First-principles data

At the r²SCAN level, TaNbRhCu (space group Pmmm) shows a ΔEf of -0.20 eV per atom.
At the r²SCAN level, Ti3Hf2BN4 (space group C2/m, #12) shows a ΔEf of -1.67 eV per atom.
According to rVV10, C2N4O4Se3 (space group C2/c) has a ΔEf of 0.32 eV per atom.
According to r²SCAN, MoNb4Ta4 (space group I4/mmm, #139) has a ΔEf of -0.05 eV per atom.